With DFT-r2SCAN, we obtain for BaCa10Mg2 in Fmmm a volume of 42.6 Å³ per atom.
Calculations on Rb₂Pd₃HfS₆ in No. 69 with DFT-r2SCAN yield a formation energy from the elements of -1.17 eV atom⁻¹.
Calculations on HgOsCl₆ in No. 15 with r²SCAN+rVV10 yield a 5d orbital population per Hg atom (occupied states) of 10, a barycentre of the filled part of the Hg 5d band referenced to the valence band edge Ev of -6.29 eV, a 5d orbital population per Os atom (occupied states) of 6.0, a barycentre of the filled part of the Os 5d band referenced to the valence band edge Ev of -3.34 eV, a 3p orbital population per Cl atom (occupied states) of 5.4 and a barycentre of the filled part of the Cl 3p band referenced to the valence band edge Ev of -3.09 eV.
With r²SCAN+D4, we obtain for the (10-10) S surface in No. 148 a specific surface energy of 0.12 J/m^2.
Calculations on Hg₂C₂S₃I₄ in No. 14 with r²SCAN+rVV10 yield an effective mass of electrons of 2.20 m_e.
Calculations on TiNb₄Mn₅ in No. 123 with DFT-r2SCAN yield a resistivity–mean free path product along the worst axis of 16.2 ×10⁻¹⁶ Ω m².
With r²SCAN+SOC, we obtain for CB electrons in BiTeO₄ in No. 9 a Seebeck coefficient at 300 K and a carrier concentration of 1e+18 cm⁻³ of -527 μV/K, a Seebeck coefficient at 300 K and a carrier concentration of 1e+19 cm⁻³ of -332 μV/K, a Seebeck coefficient at 300 K and a carrier concentration of 1e+20 cm⁻³ of -171 μV/K and a Seebeck coefficient at 300 K and a carrier concentration of 1e+21 cm⁻³ of -76 μV/K.
With r²SCAN with HSE06 band edges, we obtain for the Si vacancy in BaBe₂Si₂O₇ in No. 31 (remark: further charges may be stable) a N_unpaired (q = +2) of 0.00, a N_unpaired (q = +1) of 1, a N_unpaired (q = 0) of 0.00, a N_unpaired (q = -1) of 1, a N_unpaired (q = -2) of 0.00 and a N_unpaired (q = -3) of 1.
With DFT-r2SCAN, we obtain for Zn incorporated on the Ga sublattice neighboring the N vacancy in wurtzite GaN a (+2/0) thermodynamic transition level above the valence band edge of 0.33 eV.
Calculations on Pd₂PtSn₄ in No. 12 with DFT-r2SCAN yield a color coordinate L* of 82, an a* value of 1, a CIELAB b* (+ yellow, − blue) of 4 and a CIELAB chroma C* of 4.
With DFT-HSE06, we obtain for BaMgAl3 in I-4m2 (+1% uniaxial strain along [100]) a computed band gap of 0.00 eV.
With r²SCAN+rVV10, we obtain for yttrium platinum antimonide (100) on top of Mg₃NF₃(100) an ideal work of separation of 0.85 J/m^2, a minimum interfacial distance of 2.13 Å and an interface dipole of 1.02 eV.
Calculations on Pt substituting for Sn (6-fold site) in Sn3O4 in P21/c (1 in 12) with optB88-vdW (remark: doubtful: it includes the strain energy of another functional's geometry) yield a ΔE_sub of 3.26 eV.
Calculations on Ba₅PbS₆ in No. 12 with r²SCAN+rVV10 yield a volume of 31.5 Å³ per atom.
With DFT-HSE06, we obtain for the (11-20) Ga₃Al₂PSb₄ surface in No. 160 (film thickness 4.2 Å) a computed Eg (direct) of 2.093 eV.
With DFT-r2SCAN, we obtain for ScMg₃Zn₄ in No. 139 a Fermi-level DOS projected onto Sc 3d orbitals (per eV per Sc atom) of 1.02 and a Fermi-level DOS projected onto Zn 3d orbitals (per eV per Zn atom) of 0.006.
With DFT-r2SCAN, we obtain for U2RhSi3 in P6/mmm a density of states at the Fermi energy including spin-orbit interaction of 0.86 per eV per atom.
With DFT-r2SCAN, we obtain for Cu₃Al₅ in No. 42 an electron-phonon coupling strength λ of 0.351 and a conduction-electron mean free path at 300 K of 14.46 nm.
With DFT-r2SCAN, we obtain for La₂IrAgAl in No. 11 a formation energy from the elements of -0.58 eV atom⁻¹.
Calculations on V₃Si₂O₅(OH)₄ in No. 157 with r²SCAN+U+rVV10 yield a DOS effective mass md* of the conduction band of 0.54 m_e, a Nc at 300 K of 1e+19 cm^-3, an energy of the next same-spin conduction band above the lowest conduction band of 1.51 eV, a mh of 4.4 m_e, a mh* (DOS) of 14 m_e and an effective valence band density of states (300 K) of 1.4e+21 cm^-3.
Calculations on CaPbF₆ in No. 225 with DFT-HSE06 yield a computed Eg^dir of 5.99 eV, a bandgap calculated with spin–orbit coupling (SOC) of 6.01 eV and a computed smallest direct gap including spin–orbit coupling (SOC) of 6.01 eV.
With r²SCAN+rVV10 with HSE06 band edges, we obtain for a La₂TiO₅(001)/Sr₃As₄(010) stack a band offset VBM(La₂TiO₅) − VBM(Sr₃As₄) of -3.35 eV and a band offset CBM(La₂TiO₅) − CBM(Sr₃As₄) of 0.616 eV.
Calculations on Hf₂FeZn in No. 123 with PET-OMat-S (machine-learned potential) (remark: without LO-TO splitting) yield a highest Γ-point phonon frequency of 177 cm-1.
With r²SCAN+rVV10, we obtain for C₈H₁₀O₈ in No. 14 a formation energy from the elements of -0.75 eV atom⁻¹.
Calculations on YIn in No. 62 with DFT-r2SCAN yield a NN Y–In separation of 3.11 Å.
Calculations on the (001) surface of Mn2Al9 in P21/c (ending in half a plane of Al over 3 Al) with DFT-r2SCAN yield an electron work function of 4.11 eV.
With DFT-r2SCAN, we obtain for Ni₂TiGe in No. 194 an unscreened Drude plasma energy of 3.17 eV, a minimum principal-axis bare plasma energy ħω_p,min of 2.05 eV, a first (lowest) plasmon energy of 16.40 eV, a total solar absorptance of an opaque surface of 47 %, a daylight transmission at 10 nm thickness of 16 % and a hyperbolic bandwidth of 0.03 eV.
With r²SCAN+U, we obtain for Sr2FePtO6 in C2/m a magnetisation μ0M of 0.094 T and a Fermi-level spin polarization of -72 %.
Calculations on LaMg₄Al₂ in No. 65 with DFT-r2SCAN yield a plasma energy ħω_p of 4.65 eV, a r.m.s. Fermi speed of 6.86 ×10⁵ m/s, a resistivity–mean free path product (ρλ) of 16.4 ×10⁻¹⁶ Ω m², a ħω_p,min of 4.55 eV, an ωp,max of 4.79 eV and a best-axis ρλ of 15.6 ×10⁻¹⁶ Ω m².
Calculations on Ta₆SnSb in No. 200 with DFT-r2SCAN yield an average net Bader charge per Ta atom of 0.32 e, an average net Bader charge per Sn atom of -0.86 e and an average net Bader charge per Sb atom of -1.09 e.
With r²SCAN shifted to the HSE06 gap, we obtain for Co₄SnS₈ in No. 216 an α_dir(589 nm) of 36 per μm and an ideal solar cell efficiency for a 0.5 μm thick absorber with direct absorption only of 32.1 %.
Calculations on Zn₃Co₂Fe₁₂O₂₄ in No. 44 with DFT-HSE06 yield a highest Fe on-site moment magnitude within atom-centered spheres of 4.02 Bohr magnetons, a highest Co on-site moment magnitude within atom-centered spheres of 2.88 Bohr magnetons and a highest O on-site moment magnitude within atom-centered spheres of 0.41 Bohr magnetons.